Calculated properties

Q: What does r²SCAN+SOC give for Cu3Ir4Pb2 [P-3m1]?
A: The unit cell volume (Z = 1) is 142.2 Å³.

Task: estimate the r²SCAN result for monoclinic Cd3Cu2Y4 [P2/m, no. 10].
Answer: unit cell volume (Z = 1) 210.1 Å³

Q: What does r²SCAN give for tetragonal Cd3Pd18Ta2Zn [I4mm, no. 107]?
A: The conventional cell volume is 742.4 Å³ and the number of formula units Z is 2.

Q: What does SCAN give for cubic AsMgPt [F-43m, no. 216]?
A: The cell volume V is 215.6 Å³ and the number of atoms in the cell is 12.

Task: estimate the r²SCAN result for trigonal AlInSb2 [P3m1, no. 156].
Answer: cell volume V (4 atoms) 129.0 Å³

Q: What does revPBE0 give for hexagonal BaBi [P63/mmc, no. 194]?
A: The unit cell volume (4 atoms) is 183.9 Å³.

Q: What does LDA give for orthorhombic La2MgSc [Pmm2, no. 25]?
A: The cell volume V is 108.0 Å³, the number of formula units Z is 1 and the volume per atom is 26.99 Å³.

Task: estimate the r²SCAN result for hexagonal manganese monogermanide [P63/mmc, no. 194].
Answer: unit cell volume 65.20 Å³ and number of formula units Z 2

Task: estimate the r²SCAN+rVV10 result for hexagonal zinc metatitanate.
Answer: cell volume (hexagonal axes, Z = 6) 306.3 Å³

Q: What does r²SCAN give for orthorhombic KO4PbV [Pnma, no. 62]?
A: The unit-cell volume (28 atoms) is 450.8 Å³.

Q: What does HSE06 give for monoclinic AgAuBa2O4 [C2/m, no. 12]?
A: The unit-cell volume is 286.5 Å³ and the number of atoms in the cell is 16.

Task: estimate the r²SCAN+rVV10 result for La8GeSe4S3 [R-3m].
Answer: conventional cell volume (hexagonal axes) 1317 Å³ and number of atoms in the cell 48

Q: What does vdW-DF3-opt2 give for orthorhombic Rh3Te2 [Cmcm, no. 63]?
A: The conventional cell volume (Z = 4) is 361.8 Å³ and the volume per atom is 18.09 Å³.

Q: What does MACE-MPA-0 (machine-learned potential) give for orthorhombic O4TiV [Cmmm, no. 65]?
A: The unit cell volume (12 atoms) is 127.0 Å³.

Q: What does r²SCAN give for PbTiO3 [C2/c]?
A: The conventional cell volume (40 atoms) is 634.8 Å³.

Task: estimate the r²SCAN result for CSi7 [P-4m2].
Answer: cell volume V 138.8 Å³ and number of formula units Z 1

Task: estimate the HSE06 result for monoclinic Al14Ca11O32 [C2, no. 5].
Answer: volume of the conventional unit cell (Z = 2) 1729 Å³ and volume per atom 15.17 Å³

Q: What does r²SCAN give for tetragonal Ag4SrZn2 [I4/mmm, no. 139]?
A: The cell volume V is 269.4 Å³ and the number of atoms in the cell is 14.

Q: What does r²SCAN give for orthorhombic BIrTa [Pmma, no. 51]?
A: The unit cell volume is 223.4 Å³, the number of formula units Z is 6 and the volume per atom is 12.41 Å³.

Task: estimate the r²SCAN result for tetragonal LaNi10Sc8Y [I4/mmm, no. 139].
Answer: unit-cell volume (40 atoms) 659.9 Å³

Q: What does r²SCAN give for orthorhombic Hf2O6Sn [Pca21, no. 29]?
A: The unit cell volume is 436.7 Å³, the number of atoms in the cell is 36 and the volume per atom is 12.13 Å³.

Task: estimate the r²SCAN+rVV10 result for tetragonal TeWZr [P4/nmm, no. 129].
Answer: unit cell volume (6 atoms) 131.8 Å³ and volume per atom 21.96 Å³

Task: estimate the PBE+U result for cubic GeNi4O8Ti [F-43m, no. 216].
Answer: unit cell volume (Z = 4) 585.2 Å³ and volume per atom 10.45 Å³

Q: What does GGA-PBEsol give for trigonal Al3N4Sc [P3m1, no. 156]?
A: The unit cell volume is 90.86 Å³, the number of formula units Z is 1 and the volume per atom is 11.36 Å³.

Q: What does SevenNet-l3i5 (machine-learned potential) give for cubic CHf4O3 [Pm-3m, no. 221]?
A: The unit cell volume is 96.58 Å³, the number of atoms in the cell is 8 and the volume per atom is 12.07 Å³.

Q: What does GGA-PBEsol give for hexagonal HfN2SiZr4 [P-6m2, no. 187]?
A: The unit cell volume is 129.9 Å³ and the number of formula units Z is 1.

Task: estimate the r²SCAN+U result for cubic MnO6Sr2Zr [Fm-3m, no. 225].
Answer: unit cell volume (40 atoms) 496.4 Å³

Task: estimate the MACE-MPA-0 (machine-learned potential) result for Nb6V [R-3].
Answer: conventional cell volume (hexagonal axes) 370.1 Å³, number of formula units Z 3 and volume per atom 17.62 Å³

Q: What does r²SCAN give for K5AmMo4O16 [P2/m]?
A: The volume of the unit cell (Z = 1) is 435.8 Å³.

Task: estimate the r²SCAN+rVV10 result for BaCaTe4 [P4/nbm].
Answer: volume of the unit cell (12 atoms) 415.2 Å³

Task: estimate the r²SCAN result for tetragonal IrRuW2 [P4/mmm, no. 123].
Answer: unit-cell volume (Z = 1) 59.24 Å³

Q: What does r²SCAN+rVV10 give for Na6CrFeSi2C2O14 [Pm] (remark: not the ground state)?
A: The unit cell volume (Z = 1) is 294.2 Å³ and the volume per atom is 11.31 Å³.